Simulation summary

| crystal | symmetry | system | theory | remark | result |
|---|---|---|---|---|---|
| monoclinic C13H9CoN5O5 | C2/c, No. 15 | - | r²SCAN+rVV10 | - | elastic stiffness constant C11 130 GPa; elastic stiffness constant C12 24.1 GPa; elastic stiffness constant C13 26.3 GPa; elastic stiffness constant C22 77.0 GPa; elastic stiffness constant C23 22.1 GPa; elastic stiffness constant C33 35.5 GPa |
| orthorhombic AuMg2Ge | Pmmn, No. 59 | - | r2SCAN | - | Ge quadrupolar coupling constant CQ (absolute value) 12.1 MHz; highest NQR transition frequency for Ge 2.02 MHz |
| tetragonal CrK2CsO4 | I-42m, No. 121 | - | r²SCAN+U | - | mean Cr spin magnetic moment including the spin polarization it induces 1 μB |
| orthorhombic ZrK2GeS5 | Cmc21, No. 36 | - | r²SCAN+rVV10 | - | shortest Ge–S bond length 2.11 angstrom; shortest Zr–S bond length 2.32 angstrom; shortest K–S bond length 3.10 angstrom |
| hexagonal Ru19Sm5P12 | P-62m, No. 189 | - | r2SCAN | - | shear modulus 96.5 GPa; E 252 GPa; transverse contraction ratio 0.31; theoretical density 9.37 g/cm^3; bulk modulus (K) 219 GPa; universal elastic anisotropy (AU) 0.27 |
| C10H8Cl2N2O2 | Cc | - | r²SCAN+rVV10 shifted to the HSE06 gap | - | direct absorption onset at α = 1 μm⁻¹ 4.48 eV; calculated optical absorption onset relative to Eg 0.10 eV; direct absorption onset at α = 10 μm⁻¹ 4.65 eV; α at 589 nm (direct transitions only) 0.00 per μm; limiting efficiency of a 0.5-micrometre-thick solar cell based on the direct absorption spectrum 0.0 % |
| CdBiP | C2 | - | PBEsol | - | frequency of the lowest Γ-point optical mode (negative values denote imaginary frequencies) 34.54 cm^-1 |
| monoclinic Ga3LaCaS7 | P21, No. 4 | substitutional fluorine impurity at the sulfur site, crystallographic site 2a located at 0.19, 0.0, 0.11 | r²SCAN with HSE06 band edges | - | transition level ε(+/−) measured from the VBM 2.13 eV; transition level ε(+/−) measured down from the CBM 1.20 eV |
| NbMn2Ga5 | I4/mmm | - | r²SCAN + spin-orbit coupling | - | niobium orbital moment m_orb for S ∥ c -0.005 μB; mL(Nb) with spins along the a direction -0.005 μB |
| cubic Ir3Sr2O9 | I23, No. 197 | - | r2SCAN | - | log-log slope of magnetic moment versus volume 0.06; bulk modulus (K) 102 GPa |
| monoclinic RuVBaH6 | Cc, No. 9 | - | r²SCANh | - | formation energy from the elements -0.46 eV/atom |
| monoclinic Cu7Hf2 | C2/m, No. 12 | - | r2SCAN | - | DOS(EF) 0.56 per eV per atom |
| orthorhombic Zn6Ni6Zr | Immm, No. 71 | - | r2SCAN | - | electric field gradient Vzz at Zr 0.91 ×10²¹ V/m²; asymmetry parameter η of the Zr EFG tensor 0.05; Zr quadrupolar coupling constant CQ (absolute value) 3.88 MHz; highest NQR transition frequency for Zr 1.16 MHz |
| orthorhombic RhW | Pmma, No. 51 | under biaxial strain of +1.2% in the (010) plane | r2SCAN | - | frequency of the lowest Γ-point optical mode (negative values denote imaginary frequencies) 68.21 cm^-1 |
| monoclinic La6SbSe3S2 | C2/m, No. 12 | - | r²SCAN+rVV10 | - | n(La 5d) per atom summed over filled states 2.1; n(La 4f) per atom summed over filled states 0.2; band center ε_4f − EF of occupied La states -2.27 eV; n(Sb 5s) per atom summed over filled states 1.4; band center ε_5s − EF of occupied Sb states -9.37 eV; n(Sb 5p) per atom summed over filled states 3.6 |
| tetragonal SnNiPoO | P4/nmm, No. 129 | - | r²SCAN+rVV10 | - | cell volume per atom 23.3 A^3/atom |
| cubic Bi12Ni4Sr | Im-3, No. 204 | - | r²SCAN+rVV10 | - | formation energy from the elements -0.12 eV/atom |
| monoclinic In4YLa3O12 | Pm, No. 6 | - | PBEsol | - | reciprocal of the direction-averaged inverse hole effective mass 1.085 m_e; isotropic shear modulus μ (Hill approximation) 57.84 GPa; VRH-averaged elastic modulus E 154.3 GPa; highest phonon frequency at q = 0 for the cell used in the calculation 591.2 cm^-1; mixing energy relative to LaInO3 and YInO3 in the Pnma structure 4.809 meV per atom; Voigt-Reuss-Hill Poisson ratio ν_VRH 0.334 |
| trigonal VSnCdF6 | P-31c, No. 163 | - | r²SCAN+U | - | mean V spin magnetic moment including the spin polarization it induces 3 μB |
| monoclinic Al2Se3 (aluminium selenide) | Cc, No. 9 | substitutional beryllium impurity at the aluminum site, 4a (0, 0.08, 0), allowed μi giving the lowest defect ΔHf | r²SCAN+rVV10 with HSE06 band edges | further charges may be stable | E_form at the VBM (q = +1) 1.45 eV; E_form at the VBM (q = 0) 0.76 eV; E_form at the VBM (q = -1) 1.64 eV |
| TiNb3Ga4 | Pmn21 | - | r2SCAN | - | ρλ along the worst axis 25.6 ×10⁻¹⁶ Ω m² |
| monoclinic BiCaSe2Br | C2/m, No. 12 | under biaxial strain of -1.5% in the (001) plane | r2SCAN | - | calculated band gap 1.95 eV |
| cubic Zn3NF3 | Pm-3m, No. 221 | - | PET-MAD-S 1.6 (machine-learned potential) | - | frequency of the lowest Γ-point optical mode (negative values denote imaginary frequencies) 104.6 cm^-1; κl,avg (300 K) 4.981 W/mK; average lattice thermal conductivity of the isotopically pure crystal at room temperature 5.012 W/mK |
| P63/mmc Pt2B (0001)/Pbca ZnSb (010) | - | - | r²SCAN+rVV10 | - | shortest nearest-neighbour distance across the interface 2.50 angstrom; interface dipole 0.843 eV |